Calculated properties

| compound | space group | system | method | remark | result |
|---|---|---|---|---|---|
| Ti2MnRh2CuGa2 | P-4m2 | - | r2SCAN | - | C11 326 GPa; C12 111 GPa; C13 156 GPa; C33 268 GPa; C44 111 GPa; C66 71.5 GPa |
| Cs3Nd2ScTe6 | C2/m | - | r2SCAN+rVV10 | - | a-axis hole effective mass 0.37 m_0; hole effective mass along b 0.40 m_0; hole effective mass perpendicular to the ab plane 2.8 m_0 |
| Fe3Co4Al | P4/mmm | (112) slab | RPBE | - | specific surface energy 2.11 J/m2 |
| MgGa2SiN4 | I-42m | Zn_Ga defect | r2SCAN with HSE06 band edges | further charges may be stable | ε(0/−) − E_v 0.96 eV; E_c − ε(0/−) 3.24 eV |
| Rb2TeCl2Br4 | I4/m | (101) slab, 18.3 Å slab | LDA | - | calculated lowest direct bandgap 2.210 eV |
| amorphous Ti0.74Nb0.2Pb0.06O2.04 | - | - | r2SCAN+rVV10 | a learned potential made the glass | harmonic lattice specific heat C_V at 100 K 0.212 kJ/(kg K); harmonic lattice specific heat C_V at 150 K 0.335 kJ/(kg K); harmonic lattice specific heat C_V at 200 K 0.433 kJ/(kg K); harmonic lattice specific heat C_V at 250 K 0.507 kJ/(kg K); harmonic lattice specific heat C_V at room temperature 0.562 kJ/(kg K); harmonic lattice specific heat C_V at 400 K 0.633 kJ/(kg K) |
| Ag3Zn7Ga2 | P2/m | - | r2SCAN | - | imaginary part of the dielectric constant due to interband transitions at 0.5 eV 122; imaginary part of the dielectric constant due to interband transitions at 0.75 eV 97; imaginary part of the dielectric constant due to interband transitions at 1 eV 70; imaginary part of the dielectric constant due to interband transitions at 1.25 eV 55; imaginary part of the dielectric constant due to interband transitions at 1.5 eV 45; imaginary part of the dielectric constant due to interband transitions at 2 eV 24 |
| Tl2SrPuCl8 | P2/m | - | r2SCAN+rVV10 shifted to the HSE06 gap | - | n (λ = 589 nm, E at 22° to a) 1.97; n(589 nm) at 23° from c 2.00; n (E ∥ b, λ = 589 nm) 2.04 |
| MoPd3 | R-3m | (11-20) slab, 4.1 Å slab | PBEsol | - | density of states within about 0.2 eV of the Fermi energy 1.345 states/eV per atom |
| Hf2PS2 | R-3m | - | r2SCAN+rVV10 | - | EFG V_zz (S) -0.20 ×10²¹ V/m²; EFG asymmetry parameter η at the S site 0.00; magnitude of the S quadrupole coupling constant 0.333 MHz; highest-frequency S NQR line 0.167 MHz |
| ZnBeTe2 | Cm | - | r2SCAN+rVV10 | - | C44 38.2 GPa; C55 33.5 GPa; C66 25.7 GPa; C15 3.1 GPa; C25 7.4 GPa; C35 -11.0 GPa |
| ZrTiNbPd | Cmm2 | - | optPBE-vdW | - | density of states within about 0.4 eV of the Fermi energy 1.004 states/eV per atom |